Simulation summary

CaAuAl (space group Pnma) by r²SCAN => N_3d(E$_F$) of Ca in states/(eV·Ca atom) 0.29, N_5d(E$_F$) of Au in states/(eV·Au atom) 0.054, N_3p(E$_F$) of Al in states/(eV·Al atom) 0.46
Ba$_5$B$_4$O$_{10}$F$_2$ (space group C2/c, #15), holes by HSE06 with spin–orbit coupling (remark: The holes are so heavy that they may hop rather than move in bands, which the calculation assumes) => S at carrier concentration 1e+18 cm⁻³ and T = 300 K 678 μV K⁻¹, S at carrier concentration 1e+19 cm⁻³ and T = 300 K 480 μV K⁻¹, S at carrier concentration 1e+20 cm⁻³ and T = 300 K 282 μV K⁻¹, S at carrier concentration 1e+21 cm⁻³ and T = 300 K 90 μV K⁻¹
alpha-SnO, N$_\text{O}$-K$_\text{Sn}$ associate by HSE => complex binding energy for K$_\text{Sn}^{1-}$ + N$_\text{O}^{1-}$ ⇌ (K$_\text{Sn}$–N$_\text{O}$)$^{2-}$ (> 0 is attractive) -0.84 eV
Ca3Dy2UN6 (space group C2/m) by r²SCAN (remark: 4f levels left out) => calculated electronic band gap 1.7 eV
LaSeF (space group P6$_3$/mmc, #194), Se$_\text{F}$, in the growth that favours it most by r2SCAN with HSE06 band edges => formation energy ΔE$_f$ with the Fermi level at the center of the bandgap 2.19 eV
Sr2YMnO5 (space group Cmc21) by r2SCAN+U => electron DOS effective mass 3.2 m₀, effective density of states at the conduction band edge at 300 K 1.4e+20 per cm³, E(next same-spin CB) − E(lowest CB) 0.09 eV, hole effective mass 5.0 m₀, m*$_{DOS}$,h 10 m₀, effective density of states in the valence band at 300 K 8.2e+20 per cm³
Mn$_2$HfF$_8$ (space group C2/m, #12) by HSE => magnitude of the largest Mn magnetic moment within atomic spheres 4.26 μB
Ti$_4$TaIr (space group C2/m, #12) by r²SCAN => net spin moment 0.0 μB/atom